First-principles data

With r²SCAN, we obtain for strontium copper scandium selenide (SrCuScSe₃) (space group P2₁/m) (remark: without LO-TO splitting) a highest zone-center phonon frequency of 264 cm-1.
With r²SCAN, we obtain for the Ti-Ta-Cr compound TiTa₃Cr₈ (space group P3m1) a states at the Fermi level of 0.66 per eV per atom.
Calculations on the La-Ni-Ga compound La₃Ni₄Ga₂ (space group C2/m) ((100) in-plane biaxial strain of +0.8%) with r²SCAN yield a longest distance from Ni to its first shell of neighbours of 3.229 Å and a strain normal to the (100) plane of -1.121 %.
With r²SCAN, we obtain for strontium cobalt phosphide (SrCo₃P₂) (space group C2/m) a theoretical band gap of 0.00 eV.
Calculations on K5AuP2 (space group P63/mmc) with r2SCAN+rVV10 yield an electron mass (in the ab plane) of 0.41 m_e and an electron mass (along c) of 0.23 m_e.
With SevenNet-l3i5 (machine-learned potential), we obtain for MgSnO3 (space group Pnma) a lowest optical phonon at the zone centre (negative if imaginary) of -144.7 cm⁻¹.
Calculations on C₁₄H₂₆Cl₈Cu₂N₄O₂ (space group P1̄) with r2SCAN+rVV10 yield a volume of 10.9 Å³/atom.
With r2SCAN+rVV10, we obtain for substitutional I on the Te site (I_Te) in Si1 Ta1 Te1 (space group P4/nmm) (substituted fraction x = 1/8) a substitution energy of 0.46 eV.
Calculations on the Cr-Rh-Au compound CrRh₆Au (space group P4/mmm) with MS-PBEl yield a density of states within about 0.2 eV of the Fermi level of 1.014 states/eV per atom, a spin polarisation near the Fermi level of 20.21 % and a largest spin moment on one atom of 2.179 μB.
Calculations on the Y-Mg-Ru compound Y₂MgRu (space group Pnma) with r²SCAN yield a width of hyperbolic range of 0.00 eV and a mean interband ε2 from 800 to 2500 nm of 38.
With r²SCAN, we obtain for the Mn-Co-Pt compound Mn₃Co₄Pt (space group Amm2) a theoretical band gap of 0.00 eV.
With r2SCAN+U, we obtain for As2 Fe2 H2 O10 Pb1 (space group C2/m) a mean electron effective mass of 17.00 m_e.
With HSE06, we obtain for zinc beryllium oxide (ZnBeO₂) (space group I4̄2d) a theoretical least direct gap of 4.62 eV and a theoretical band gap with spin-orbit coupling of 4.62 eV.
With r2SCAN+U, we obtain for MgFe2PdO6 (space group R3) a mean on site force constant (Mg) of 175 N/m, a mean on site force constant (Fe) of 236 N/m, a mean on site force constant (Pd) of 561 N/m and a mean on site force constant (O) of 211 N/m.
Calculations on As1 In1 S1 Zn1 (space group R3m) with AMSET without the carriers' screening of phonons (r2SCAN's bands fitted to HSE06's, with spin-orbit coupling) yield a share of polar phonons in the pure crystal's scattering of holes at 600 K of 92 %, a ratio of the best axis's peak power factor with holes at 600 K by AMSET to the worst axis's at that doping of 26.9, a peak power factor with holes at 600 K by AMSET along the best axis of 14.4 μW/(cm K²), a conductivity with 10¹⁹ holes per cm³ at 600 K by AMSET of 55 S/cm and a mobility with 10¹⁹ holes per cm³ at 600 K by AMSET of 34 cm²/(V s).
Calculations on the Tl-Pb compound Tl₂Pb₇ (space group P3̄1m) with r²SCAN yield a unscreened plasma energy of free electrons of 7.46 eV, a least unscreened plasma energy over polarisations of 7.31 eV, a lowest plasmon of 11.60 eV, a plasmonic quality −ε1/ε2 at 633 nm of 0.54, a sunlight absorbed by an opaque piece of 23 % and a daylight through a 10 nm film of 15 %.
With HSE06, we obtain for BaSr3Sn4O12 (space group Pm) a theoretical band gap of 3.29 eV.
With GW (G0W0 from r2SCAN), we obtain for nickel(II) oxalate (space group P2₁/c) a theoretical band gap of 5.36 eV.
Calculations on ordered ZnSnAs₁.₅P₀.₅ (space group C2) with r2SCAN+rVV10 yield an energy above hull of 2 meV/atom, a cohesive energy of 3.13 eV/atom, a density of 5.34 g/cm³ and a formation energy with spin-orbit coupling of -0.250 eV/atom.
With SCAN+rVV10, we obtain for a neutral H interstitial in LiBaInCl6 (space group P312) (27-atom cell) a net spin moment of the cell of 1 μB and a largest spin moment on one atom of 0.383 μB.
Calculations on the Mg-Ag-Sn compound Mg₃Ag₂Sn (space group P4/mmm) with r²SCAN yield a theoretical band gap with spin-orbit coupling of 0.00 eV.
With r²SCAN, we obtain for the Nb-Ni-Ru-Pt compound NbNiRuPt (space group Pmmm) an elastic constant (C44) of 177 GPa, an elastic constant (C55) of 162 GPa and an elastic constant (C66) of 165 GPa.
With r²SCAN, we obtain for F1 Se1 Zn1 (space group C2) (temperature: 300 K) a lattice thermal conductivity within one 100 nm grain (a) of 2.2 W/(m K), a lattice thermal conductivity within one 100 nm grain (b) of 1.2 W/(m K) and a lattice thermal conductivity within one 100 nm grain (c) of 1.8 W/(m K).
With r2SCAN+DMFT at 600 K, we obtain for rhenium technetium oxide (Re₂TcO₇) (space group I4̄m2) (double counting: following, bands: r2scan, kelvin: 600) a magnetic ions' share of the states at the poorer edge of the gap by DMFT, taken as 0 if there is no gap or a wide band sets it of 0.00 %.
Calculations on As4 O9 Sm2 (space group P1̄) with PBE0 yield a density of 5.24 g/cm³ and an energy above competing phases of 9 meV/atom.
With r²SCAN, we obtain for lead bromofluoride (space group P4/nmm) an electrons per atom (filled shells, F 2p) of 5.6 and a band centre from the valence band top (filled shells, F 2p) of -3.70 eV.
Calculations on manganese titanium fluoride (Mn₂TiF₈) (space group C2/m) with r2SCAN+U yield an elastic constant (C11) of 171 GPa, an elastic constant (C12) of 27.5 GPa, an elastic constant (C13) of 64.6 GPa, an elastic constant (C22) of 167 GPa, an elastic constant (C23) of 44.7 GPa and an elastic constant (C33) of 116 GPa.
With r2SCAN+U, we obtain for nickel(II) carbonate (space group R3̄c) a rms displacement along one axis at 298 K (Ni) of 0.065 Å, a rms displacement along one axis at 298 K (C) of 0.065 Å and a rms displacement along one axis at 298 K (O) of 0.075 Å.
Calculations on molybdenum cobalt nickel silicide (Mo₃Co₂NiSi₃) (space group P3m1) (uniaxial [11̄00] strain of +2%) with mBEEF yield a density of states within about 0.2 eV of the Fermi level of 0.534 states/eV per atom.
With BEEF-vdW, we obtain for the Mn-Al-Pb compound MnAlPb (space group I4mm) (remark: doubtful: it relaxed to a cell whose proportions differ from the given one's by over 8%) a net magnetic moment of 1.18 μB/atom.
With r²SCAN, we obtain for the (311̄) surface of barium bismuth copper sulfide (Ba₂BiCu₂S₅) (space group C2/m) (terminated by Cu over Ba) a tensile surface stress averaged over directions of 0.5 N/m.
Calculations on niobium molybdenum oxide (Nb₂MoO₈) (space group P1) with r²SCAN yield an energy above hull of 14 meV/atom, a cohesive energy of 6.33 eV/atom and a density of 4.39 g/cm³.